{"compound": "Fr4AuCl3", "space_group": "Cmmm", "method": "r²SCAN+rVV10", "hole mass parallel to the c-axis [m₀]": 1.6, "mh* along b [m₀]": 3.9, "hole effective mass along [100] [m₀]": 6.9}